{"formula": "AmCdBi2", "sg": "I4/mmm", "xc": "r2SCAN+rVV10", "E_coh [eV atom⁻¹]": 2.77, "D(E_F) [per eV per atom]": 0.40, "bare Sommerfeld coefficient [mJ/(mol K²)]": 3.76, "crystallographic density D_x [g/cc]": 11.32, "energy of formation including the spin-orbit interaction [eV atom⁻¹]": -0.471}
{"formula": "La4CoBiSb", "sg": "Cmcm", "xc": "r2SCAN+rVV10", "hull distance [meV per atom]": 33, "E_coh [eV atom⁻¹]": 4.73, "D(E_F) [per eV per atom]": 0.73, "bare Sommerfeld coefficient [mJ/(mol K²)]": 12.04, "crystallographic density D_x [g/cc]": 7.19, "energy of formation including the spin-orbit interaction [eV atom⁻¹]": -0.826}
{"formula": "Ge20Se71S9 glass (at.%)", "xc": "r2SCAN+rVV10", "remark": "a learned potential made the glass", "phonon entropy at room temperature [k_B per atom]": 4.86, "ZPE [meV per atom]": 29.1}
{"formula": "VW6Mo", "sg": "Cmmm", "xc": "DFT (r2SCAN)", "hull distance [meV per atom]": 6, "E_coh [eV atom⁻¹]": 7.32, "D(E_F) [per eV per atom]": 0.40, "bare Sommerfeld coefficient [mJ/(mol K²)]": 7.52, "crystallographic density D_x [g/cc]": 16.69, "energy of formation including the spin-orbit interaction [eV atom⁻¹]": -0.047}
{"formula": "Mn3GaN", "sg": "P4/mmm", "xc": "PBEsol+DMFT", "remark": "not the ground state", "Sommerfeld constant [mJ/(mol K²)]": 64.45}
{"formula": "Sr2CaS3", "sg": "Immm", "xc": "r2SCAN+rVV10", "isochoric molar heat capacity at 50 K [J/(mol K)]": 35.4, "isochoric molar heat capacity at 100 K [J/(mol K)]": 90.6, "isochoric molar heat capacity at 200 K [J/(mol K)]": 130.2, "isochoric molar heat capacity at 298 K [J/(mol K)]": 140.4, "isochoric molar heat capacity at 600 K [J/(mol K)]": 147.0, "isochoric molar heat capacity at 1000 K [J/(mol K)]": 148.8}
{"formula": "HfZrMoIr", "sg": "F-43m", "case": "(110) surface, 6.9 Å film", "xc": "PBEsol+DMFT", "Sommerfeld constant [mJ/(mol K²)]": 13.608}
{"formula": "Mn2GaCr3Se8", "sg": "R-3m", "xc": "r2SCAN, quasi-harmonic to first order, at constant pressure, with the electrons' part, if any", "C_P (r²SCAN, T = 300 K) [J/(mol K)]": 330}